Calculated properties

Q: What does r2SCAN+U give for NiTiMoO6 in P21/c (remark: the magnetic order is undecided)?
A: The total spin moment is 2.00 μB/formula unit.

Q: What does r²SCAN give for LuPdGa$_2$ in Cmcm, #63?
A: The magnetic moment per formula unit is 0.00 μB.

Q: What does r²SCAN give for CsYTa$_2$O$_7$ in P4/mmm, #123?
A: The total magnetic moment per formula unit is 0.00 Bohr magnetons.

Task: estimate the r2SCAN+U result for Li$_{23}$Mn$_{11}$SbO$_{36}$ in C2, #5 (remark: the magnetic order is undecided).
Answer: total magnetic moment 33.00 μB/formula unit

Task: estimate the HSE06+D3 result for Y$_2$Fe$_{14}$B in P4$_2$/mnm, #136.
Answer: total magnetic moment 35.90 μB/formula unit

Task: estimate the HSE06 result for Sn$_3$WO$_6$ in P$\bar{1}$, #2.
Answer: net magnetic moment 0.00 μB per formula unit

Q: What does r²SCAN give for Sr$_5$B$_4$SeO$_{14}$ in P4/mnc, #128?
A: The magnetic moment is 0.00 μB per formula unit.

Task: estimate the PBE result for KBaNbSe4 in P21/m.
Answer: magnetic moment 0.00 μB/formula unit

Task: estimate the r2SCAN+rVV10 result for Zr4NbTe4 in I4/m.
Answer: total magnetic moment 0.00 μB per formula unit

Q: What does r²SCAN give for Cr$_3$Pt in Cmcm, #63?
A: The total magnetic moment is 3.55 μB/formula unit.

Q: What does r2SCAN+D3(BJ) give for ZrNb2MoS8 in Pmm2 (remark: doubtful: two programs disagree under rVV10; another spin order may be lower)?
A: The net moment is 0.86 μB/formula unit.

Task: estimate the r2SCAN+rVV10 result for Sr2CdBi2 in Cmc21.
Answer: magnetic moment 0.00 μB/formula unit

Q: What does r²SCAN give for Ca$_3$Cu$_2$N$_3$ in I4/mmm, #139 (remark: the magnetic order is undecided)?
A: The net moment per formula unit is 0.46 μB.

Q: What does r²SCAN give for La$_2$LuTl in P4/mmm, #123?
A: The magnetic moment is 0.00 μB per formula unit.

Q: What does r²SCAN give for YHf$_2$N$_3$ in I4/mmm, #139?
A: The net moment per formula unit is 0.00 μB.

Task: estimate the r²SCAN result for Re5Os3Pd4 in P3m1.
Answer: total magnetic moment 0.00 μB/formula unit

Task: estimate the HSEsol result for CuAlSnSe$_4$ in P222, #16.
Answer: total magnetic moment per formula unit 0.00 μB

Task: estimate the LAK result for TaRuPt$_4$ in F$\bar{4}$3m, #216 (remark: another spin order may be lower).
Answer: magnetic moment per formula unit 1.53 μB

Task: estimate the r²SCAN result for W$_3$Be$_4$B$_4$ in Immm, #71.
Answer: net moment per formula unit 0.00 μB

Task: estimate the r²SCAN result for Cs2Cr7O16 in P-42m.
Answer: total magnetic moment 0.00 μB/formula unit

Q: What does r²SCAN give for Y$_6$MnSi$_2$S$_{14}$ in P3, #143 (remark: the magnetic order is undecided)?
A: The net magnetic moment is 5.00 μB per formula unit.

Q: What does HSE06 give for CoSb$_2$O$_6$ in P4$_2$/mnm, #136 (remark: in its own antiferromagnetic order)?
A: The net magnetic moment is 0.00 μB/formula unit.

Task: estimate the r2SCAN+U result for NiMn2GeO6 in R3.
Answer: total magnetic moment per formula unit 6.0 μB

Q: What does r²SCAN give for CaCr$_2$Al$_{10}$ in P4/nmm, #129?
A: The magnetic moment is 0.00 μB per formula unit.

Q: What does r²SCAN give for La$_3$Co$_{13}$B$_2$ in P6/mmm, #191?
A: The total magnetic moment per formula unit is 16.44 μB.

Q: What does HSE06 give for Li$_2$CuN in P$\bar{3}$m1, #164?
A: The net magnetic moment is 0.00 μB per formula unit.

Task: estimate the r²SCAN result for FeSi$_{23}$O$_{47}$F in P1, #1 (remark: the magnetic order is undecided).
Answer: magnetic moment 5.00 μB/formula unit

Q: What does r2SCAN+rVV10 give for Rb$_2$ThCl$_6$ in P$\bar{3}$m1, #164?
A: The net magnetic moment is 0.00 μB per formula unit.

Task: estimate the r2SCAN+rVV10 result for RuVO$_5$ in P4/nmm, #129.
Answer: magnetic moment per formula unit 0.73 μB

Task: estimate the r2SCAN+U result for MgNiO$_2$ in R$\bar{3}$m, #166.
Answer: total spin moment 0.00 μB per formula unit

Task: estimate the r2SCAN+rVV10 result for SnS$_3$ in P3$_1$21, #152.
Answer: total magnetic moment 0.00 μB/formula unit

Task: estimate the r2SCAN+U+rVV10 result for MnSn$_5$Br$_{12}$ in C2/m, #12.
Answer: magnetic moment per formula unit 5.00 μB